{"compound": "B1 C1 Dy2", "space_group": "#63", "method": "r2SCAN", "remark": "4f moments left out", "net moment [μB/formula unit]": 0.00}
{"compound": "Be1 In2 Te4", "space_group": "#121", "method": "r2SCAN+rVV10", "magnetic moment [μB/formula unit]": 0.00}
{"compound": "H2 O4 Sr2", "space_group": "#12", "method": "r2SCAN+rVV10", "magnetic moment [μB per formula unit]": 0.00}
{"compound": "Fe4N", "space_group": "Pm-3m", "method": "vdW-DF-C09", "total spin moment [μB per formula unit]": 8.58}
{"compound": "Hf2 Te6 Tl1", "space_group": "#38", "method": "r2SCAN+rVV10", "total magnetic moment per formula unit [μB]": 0.00}
{"compound": "Sc2Ni3Ge5", "space_group": "Cmc21", "method": "r2SCAN", "total magnetic moment [μB/formula unit]": 0.00}
{"compound": "Ac1 Np1 Se4 Tl2", "space_group": "#10", "method": "r2SCAN+rVV10", "magnetic moment per formula unit [μB]": 0.00}
{"compound": "F3 Fe1 O9 V5", "space_group": "#38", "method": "r2SCAN", "remark": "another spin order may be lower", "net magnetic moment [μB per formula unit]": 12.01}
{"compound": "F1 In1", "space_group": "#225", "method": "r2SCAN", "magnetic moment [μB/formula unit]": 0.00}
{"compound": "C16H20NiO10", "space_group": "#2", "method": "r2SCAN+rVV10", "net magnetic moment [μB/formula unit]": 2.00}
{"compound": "Ba2 Ir1 O6 Sr1", "space_group": "#225", "method": "PBE", "remark": "not the ground state", "magnetic moment [μB/formula unit]": 2.89}
{"compound": "O8 Ti3 W1", "space_group": "#65", "method": "PBEsol", "total spin moment per formula unit [μB]": 0.23}